DFT results

We ran r2SCAN on FeBa3N3 in #176 and found that its interstitial electron count per f.u. is 0.10.
When ordered Cs1.5Na0.5Se in #72 is calculated with r2SCAN+rVV10, the effective electron mass in the a direction is 0.28 m₀, the electron effective mass along the b axis is 0.34 m₀ and the me*[001] is 0.37 m₀.
When Ni9Ge in #2 is calculated with r2SCAN, the crystallographic density Dx is 9.29 g cm⁻³, the decomposition energy (negative if stable) is 31 meV/atom, the cohesive energy is 4.64 eV per atom and the total DOS at the Fermi energy is 1.14 per eV per atom.
We ran r2SCAN+rVV10 on I4/mmm In(101) on Fd-3m ZnGa2O4(111) (remark: this method failed a lab check: work of separation) and found that its ideal work of separation is 2.08 J/m^2.
We ran PET-OMat-S (machine-learned potential) on V2Cr3 in I4/mmm and found that its formation energy per atom is -0.08 eV per atom.
We ran r2SCAN on IrZr6C4 in #63 and found that its computed VBM–CBM gap is 0.00 eV.
We ran HSE06 on Ba3P2F4 in #20 and found that its computed smallest direct gap is 1.32 eV and its computed Eg^SOC is 1.32 eV.
We ran r2SCAN on SnB12H12 in #15 and found that its E above hull is 0.0 meV/atom, its cohesive energy is 4.39 eV per atom, its crystallographic density Dx is 1.76 g cm⁻³ and its energy of formation including the spin-orbit interaction is -0.164 eV per atom.
When Ge3As4 in #215 is calculated with HSE06, the optical dielectric constant is 15.5, the real part of the refractive index is 3.93, the linear birefringence is 0.000, the electronic zero-frequency reflectivity R(0) is 0.353 and the electronic contribution to the polarizability is 32.2 Å³ per formula unit.
We ran rev-vdW-DF2 on V_Pd^0 in PdTi4S8 in #216 (52-atom supercell, elemental reference states) (remark: doubtful: it includes the strain energy of another functional's geometry) and found that its formation energy E_f is -0.05 eV.
We ran r2SCAN+U on MnSO3 in #148 (temp. 600 K) and found that its κL,a is 1.4 W/mK, its lattice thermal conductivity along the b axis is 1.4 W/mK and its κL,c is 1.6 W/mK.
When MgCa4Si2N6 in #70 (temp. 600 K) is calculated with r2SCAN, the median MFP of heat-carrying phonons is 2.0 nm, the v_median of heat-carrying phonons is 3.3 km/s and the τ_median of heat-conducting phonons is 0.60 ps.
We ran HSE06 on CrHoO4Br in #12 (remark: 4f levels left out) and found that its computed VBM–CBM gap is 1.25 eV.
We ran r2SCAN on Mg4TiN4 in P-1 and found that its electron effective mass m* is 0.49 m₀.
We ran r2SCAN+rVV10 on the CuCrO2 (1-102)/MgF2 (100) interface and found that its ideal work of separation is 0.86 J/m^2, its minimum atom–atom distance between film and substrate is 1.98 Å and its interfacial dipole energy is -0.74 eV.
We ran r2SCAN on Au3PtCa4 in #25 and found that its compression modulus is 57 GPa.
When a Zn2Au10Sr(133) slab in #69 is calculated with r2SCAN, the work function φ is 4.51 eV.
We ran r2SCAN on AlPt6Ca2B in #166 and found that its compression modulus is 147 GPa.
When PtCu4Zn4 in I4/mmm is calculated with r2SCAN, the hyperbolic bandwidth is 0.00 eV and the average interband ε₂ between 800 and 2500 nm is 26.
We ran r2SCAN+rVV10 shifted to the HSE06 gap on SnAg2SrSeS3 in #1 and found that its computed absorption onset energy minus bandgap is 1.30 eV, its lowest photon energy with direct absorption coefficient α_dir ≥ 10 μm⁻¹ is 2.83 eV, its linear absorption coefficient (direct transitions, 589 nm) is 0.54 per μm and its ideal solar conversion efficiency of a 0.5 micron thick PV cell without phonon-assisted absorption is 7.2 %.
When valence-band holes in Ga4MgO7 in #15 is calculated with HSE06 + spin-orbit coupling, the Seebeck coefficient α for a doping density of 1e+18/cm³ at 600 K is 752 uV/K, the Seebeck coefficient α for a doping density of 1e+19/cm³ at 600 K is 554 uV/K, the Seebeck coefficient α for a doping density of 1e+20/cm³ at 600 K is 357 uV/K and the Seebeck coefficient α for a doping density of 1e+21/cm³ at 600 K is 174 uV/K.
We ran r2SCAN on PtLa2O4 in #64 (temp. 300 K) and found that its median group velocity vg of the heat carriers in the most thermally resistive direction is 2.4 km/s and its τ_median of heat carriers along the axis of smallest κ is 11 ps.
When InBa2TeO6 in #225 is calculated with r2SCAN, the real part of the dielectric constant at a wavelength of 633 nm is 1.3 and the imaginary part of the dielectric constant at a wavelength of 633 nm is 1.4.
When ordered Cs0.5Rb2.5Bi in #156 is calculated with r2SCAN + spin-orbit coupling, the r2SCAN gap with SOC is 0.00 eV.